DFT results

crystal & space group & theory & result \\
\hline
intermetallic YHfAl & #129 & r2SCAN meta-GGA & states at the Fermi level 0.84 per eV per atom \\
lithium silver cerium chloride LiAgCeCl6 & #163 & r2SCAN+rVV10 & energy above hull 9 meV/atom; cohesive energy 3.78 eV/atom; density 3.54 g/cm³ \\
RbB3O5 & P212121 & r2SCAN meta-GGA & bulk modulus 25 GPa \\
beryllium tin sulfide Be4SnS4 & #156 & r2SCAN+rVV10 & formation energy -1.06 eV per atom \\